First-principles data

Formula, Symmetry, Case, Theory, Result
CdSnAs2(101) [I-42d]/MgAl2C2(0001) [P-3m1] interface, -, -, r²SCAN+rVV10, work of separation 0.831 J/m²; minimum interfacial distance 2.17 angstrom; interfacial dipole 0.815 eV
rhombohedral Cr2ScBiO6, R3, -, r²SCAN+U, energy separation to the next valence band of the same spin 0.09 eV
trigonal In2Pt4La3Ge2, P-3m1, -, DFT-r2SCAN, density of states at the Fermi level with spin-orbit coupling 0.43 per eV per atom
orthorhombic AuSbS2, Pnma, -, HSE06+D3, optical absorption threshold at 10 per micron 2.194 eV; reflectance (589 nm) 36.77 %; index of refraction at 589 nm 4.058; imaginary part of the refractive index at 589 nm 0.297; index of refraction at 193 nm 2.039; imaginary part of the refractive index at 193 nm 1.777
AgAlO2, Pna21, "P substituting for O (3-fold site), 1 in 16", DFT-PBEsol, net spin magnetization integrated over the cell 1 μB; maximum local spin moment 0.199 μB
BaZrO3, R-3c, -, DFT-r2SCAN, bulk modulus 160 GPa
orthorhombic SnAu2Ba2SbGe4, Amm2, -, DFT-HSE06, E_f -0.5 eV atom⁻¹
orthorhombic InIrPdCa2, Pmmn, "Pmmn ordered phase, 0% dissimilar pairs", DFT-r2SCAN, volume 23 Å³ per atom